NaTiO(AsO4) (space group P2_1/c); r2SCAN meta-GGA; vibrational entropy (50 K) 8.8 J/(mol K); vibrational entropy (100 K) 36.0 J/(mol K); vibrational entropy (200 K) 98.4 J/(mol K); vibrational entropy (298 K) 152.0 J/(mol K); vibrational entropy (600 K) 268.0 J/(mol K); vibrational entropy (1000 K) 364.0 J/(mol K)